First-principles data

With PBEsol, we obtain for FeMn2CoAl2 in I4/mmm a volume of the unit cell of 278.4 Å³, a number of atoms in the cell of 24 and a volume per atom of 11.60 Å³. With MACE-MPA-0 (machine-learned potential), we obtain for cubic La2ScBiO6 in No. 225 a cell volume V of 617.4 Å³ and a number of atoms in the cell of 40. Calculations on monoclinic Be2Ge3O8 in No. 10 with r2SCAN yield a unit-cell volume of 237.1 Å³ and a number of formula units Z of 2. With MACE-MPA-0 (machine-learned potential), we obtain for tetragonal BaSnHf2O6 in No. 123 a unit cell volume (Z = 1) of 145.7 Å³ and a volume per atom of 14.57 Å³. Calculations on monoclinic CuHgInTe3 in No. 4 with HSE06 yield a unit-cell volume of 770.6 Å³, a number of formula units Z of 4 and a volume per atom of 32.11 Å³. With HSE06, we obtain for tetragonal Sc2CuAl in No. 123 a volume of the unit cell of 74.09 Å³ and a number of atoms in the cell of 4. With EAM (force field), we obtain for orthorhombic WAg in No. 65 a volume of the conventional unit cell (Z = 2) of 68.08 Å³. Calculations on SrCuGe in I41md with r2SCAN+D3(BJ)-ATM yield a unit cell volume of 270.8 Å³ and a number of atoms in the cell of 12.